Computed values

Tl2WO2F4 [C2] was studied in r²SCAN+rVV10, where its magnetic moment equals 0.00 μB per formula unit. Within r2SCAN, FeRh2Cu [Fm-3m] is found to have a magnetic moment per formula unit of 0.00 μB. Within PBE, Co4 Fe2 Mn1 Ni5 [Pmmm] (remark: another spin order may be lower) is found to have a net magnetic moment of 16.28 μB/formula unit. Within HSEsol, Cd3 K1 Li1 S4 [P3m1] is found to have a net moment of 0.00 μB/formula unit.